At the DFT (r2SCAN) level, BaTe₃O₇ (P2₁/c, #14) shows a static ε_r of 20.
At the DFT (r2SCAN) level, Li6UO6 (R-3m) (+3% biaxial strain in the (0001) plane) shows a static ε_r of 7.
According to DFT-PBEsol, Zn₄SSeTe₂ (Amm2, #38) (remark: doubtful) has a static ε_r of 11.
According to DFT (r2SCAN), Ca₆SeS₅ (C2/m, #12) has a static ε_r of 11.
At the DFT (r2SCAN) level, delafossite ScCuO2 (R-3m) (-2.4% uniaxial strain along [1-100]) shows a static ε_r of 12.
According to DFT-PBEsol, KAlPH (P6₃mc, #186) has a static ε_r of 8.
At the DFT (r2SCAN) level, Na₂GeTeO₆ (P3̄1c, #163) shows a static ε_r of 8.
At the DFT-PBEsol level, the barium calcium telluride Ba₂CaTe₃ (P3̄m1, #164) shows a static ε_r of 13.
According to DFT (r2SCAN), calcium metaantimonate (CaSb₂O₆) (C2/m, #12) has a static ε_r of 10.
According to r2SCAN+U+rVV10 and HSE06, CdI2-type TiCl2 (P-3m1) has a static ε_r of 5.
According to DFT (r2SCAN), scheelite-type lithium scandium tetrafluoride has a static ε_r of 10.
At the DFT (r2SCAN) level, sodium yttrium sulfide (NaYS₂) (I4₁/amd, #141) shows a static ε_r of 15.